formula	symmetry	functional	calculated direct band gap [eV]
Ca3P4	Fdd2	HSE06	1.71
BaNiF5	P212121, No. 19	HSE06	3.19